La3Te2S [P-3m1, #164] by r2SCAN+rVV10 -> ⟨q_Bader⟩(La) 1.50 e, ⟨q_Bader⟩(Te) -1.44 e, ⟨q_Bader⟩(S) -1.62 e
C14H17NO3S [P21, #4] by r2SCAN+rVV10 -> EFG tensor eigenvalue V_zz for N 2.34 ×10²¹ V/m², (V_xx − V_yy)/V_zz at the N site 0.09, size of the N NMR quadrupolar coupling C_Q 1.16 MHz, position of the highest-frequency peak in the nitrogen NQR spectrum 0.893 MHz, EFG tensor eigenvalue V_zz for S 1.57 ×10²¹ V/m², (V_xx − V_yy)/V_zz at the S site 0.49